First-principles data

With GGA-PBEsol, we obtain for Gd2TiO5 in Pnma (remark: without LO-TO splitting) a highest zone-center phonon of 838 cm⁻¹. Calculations on GaAlP₂ in No. 115 (at p = 1.5 GPa) with GGA-PBEsol (remark: without LO-TO splitting) yield a highest zone-center phonon of 444 cm⁻¹. With PET-OMat-S (machine-learned potential), we obtain for NbCrF6 in P4/mmm (remark: without LO-TO splitting) a highest zone-center phonon of 577 cm⁻¹. Calculations on MnAlSiO₅ in No. 58 with r²SCAN+U (remark: without LO-TO splitting) yield a highest zone-center phonon of 1053 cm⁻¹. With GFN1-xTB (tight binding), we obtain for InGa₃P₃As in No. 156 (remark: without LO-TO splitting) a highest zone-center phonon of 365 cm⁻¹. Calculations on C₄H₆Se in No. 15 with HSE06+D3(BJ) (remark: without LO-TO splitting) yield a highest zone-center phonon of 3168 cm⁻¹. Calculations on Cs2PbF6 in P-3m1 (at 4.5 GPa) with r²SCAN (remark: without LO-TO splitting) yield a highest zone-center phonon of 524 cm⁻¹. Calculations on PtCu₃Al₄ in No. 123 with EAM (force field) (remark: doubtful: it relaxed to a cell whose proportions differ from the given one's by over 8%; without LO-TO splitting) yield a highest zone-center phonon of 305 cm⁻¹. With Stillinger-Weber (force field), we obtain for CdHgSTe in No. 156 (biaxially strained by +1.5% in the (11-20) plane, cell otherwise fixed) (remark: without LO-TO splitting) a highest zone-center phonon of 340 cm⁻¹. Calculations on MgInCrS₄ in No. 74 with r²SCAN (remark: without LO-TO splitting) yield a highest zone-center phonon of 377 cm⁻¹. With r²SCAN+rVV10, we obtain for TiPtTe₄ in No. 164 (remark: without LO-TO splitting) a highest zone-center phonon of 265 cm⁻¹. With GGA-PBEsol, we obtain for Pt₇In in No. 225 (remark: without LO-TO splitting) a highest zone-center phonon of 205 cm⁻¹. Calculations on Cs₂LuF₅ in No. 12 with r²SCAN (remark: without LO-TO splitting) yield a highest zone-center phonon of 513 cm⁻¹. Calculations on trigonal V₆C₅ with r²SCAN (remark: without LO-TO splitting) yield a highest zone-center phonon of 826 cm⁻¹. With r²SCANh, we obtain for BaSr₇Ti₈O₂₄ in No. 221 (remark: without LO-TO splitting) a highest zone-center phonon of 848 cm⁻¹. Calculations on TiCr5 in C2/m with HSE (remark: without LO-TO splitting) yield a highest zone-center phonon of 375 cm⁻¹.